[r2SCANh] chlorargyrite (silver monochloride) (remark: of the electrons alone, at long wavelengths): refractive index n = 2.05, linear birefringence = 0.000; vs lab value: refractive index = 2.07 (chlorargyrite, at 589 nm, cubic)
[r2SCAN with independent particles and r2SCAN's gap, at long wavelengths] cubic gallium monophosphide, on the r2SCAN structure: refractive index n = 3.09, linear birefringence = 0.000; vs lab value: refractive index = 3.32
[HSE06, on the structure from r2SCAN, of the electrons alone, at long wavelengths] CuMoO4-III [P-1]: refractive index n = 2.295, linear birefringence = 0.284
[r2SCAN, of the electrons alone, at long wavelengths] GaAlO3 [Pna21]: refractive index n = 1.853, linear birefringence = 0.009
[PBE0] B1 strontium monoselenide (remark: of the electrons alone, at long wavelengths): refractive index n = 2.15, linear birefringence = 0.000; vs lab value: refractive index = 2.22 (at 589 nm)
[HSE06, of the electrons alone, at long wavelengths] Ba2LaTaO6 [C2/m]: refractive index n = 2.020, linear birefringence = 0.016
[B3LYP] La2Ti2O7 [P21] (remark: of the electrons alone, at long wavelengths): refractive index n = 2.15, linear birefringence = 0.0936